DFT results

Formula; Space group; System; Theory; Remark; Result
KAcTe2; P63/mmc; -; PBEsol; -; "wavenumber of the lowest-lying optical phonon at the Brillouin zone centre (negative if imaginary) 22.19 cm^-1; mean high-frequency relative permittivity 6.005; orientationally averaged refractive index in the long-wavelength limit 2.450; birefringence n∥ − n⊥ relative to the optic axis -0.294"
Cs2NaNiCl6; P-3m1; -; r²SCAN+U+rVV10; -; "Bader volume averaged over Cs sites 36.8 Å3; Bader volume averaged over Na sites 8.2 Å3; Bader volume averaged over Ni sites 9.5 Å3; Bader volume averaged over Cl sites 30.1 Å3"
AcCu2GaS4; I222; -; r2SCAN; -; "hole effective mass along b 0.38 m0; m*h,∥c 0.66 m0; effective hole mass parallel to a 0.75 m0"
InGaAl4P2Sb4; Cm; -; PET-OMat-S+D3(BJ) (machine-learned potential); -; volume 26.7 Å³ per atom
RbTlCeCl6; P-31c; -; r²SCAN+rVV10; -; "E above hull 57 meV atom⁻¹; atomization energy per atom 3.77 eV/atom; crystallographic density Dx 3.50 g/cm3; formation enthalpy with spin-orbit coupling -2.044 eV/atom"
amorphous Sb33Ge27S40; -; -; r²SCAN with HSE06's shift; a learned potential made the glass; refractive index (1550 nm) 3.829
LiGdTe2; R-3m; -; r²SCAN+rVV10; -; "B/G 1.69; longitudinal sound velocity vL 3.26 km/s; speed of sound (transverse waves) 1.88 km/s; average speed of sound 2.08 km/s; characteristic Debye temperature Θ 202 K; minimum lattice thermal conductivity κ_min 0.41 W/m-K"
Sr4SnO6; R-3c; holes; HSE06+SOC; The holes are so heavy that they may hop rather than move in bands, which the calculation assumes; "Seebeck coefficient α for a doping density of 1e+18/cm³ at 600 K 865 μV/K; Seebeck coefficient α for a doping density of 1e+19/cm³ at 600 K 667 μV/K; Seebeck coefficient α for a doping density of 1e+20/cm³ at 600 K 468 μV/K; Seebeck coefficient α for a doping density of 1e+21/cm³ at 600 K 270 μV/K"
Rb2Mg5Ga3; I4/mmm; -; r²SCAN, with independent particles; -; "k (film, λ = 365 nm) 3.40; real part of the film's complex refractive index at 365 nm 1.37"
Sr2MgIrO6; Fm-3m; -; r2SCAN; -; "electron density-of-states effective mass 1.5 m0; electron effective density of states (Nc) at 300 K 4.5e+19 cm⁻³; energy of the next same-spin conduction band above the lowest conduction band 0.59 eV; effective mass of holes 1.9 m0; hole density-of-states effective mass 3.0 m0; valence-band effective DOS at 300 K 1.3e+20 cm⁻³"
Ni7SbP2; I4/mmm; -; r2SCAN; -; "imaginary part of the dielectric constant due to interband transitions at 3 eV 10; imaginary part of the dielectric constant due to interband transitions at 5 eV 6.7"
La5Os2O12; C2/m; -; r2SCAN; -; formation energy from the elements -2.88 eV/atom